Computed values

Q: What does DFT-LDA give for monoclinic Hg$_6$S$_3$SeTe$_2$ (space group C2/m) (remark: doubtful: it includes the strain energy of another functional's geometry)?
A: The E$_{form}$ is -0.24 eV per atom.